DFT results

With PBEsol against the same mixture relaxed again, we obtain for indium aluminum oxide (InAlO$_3$) (space group #62) (compare: mixture) a formation energy with respect to competing phases (PBEsol) of 42 meV atom⁻¹.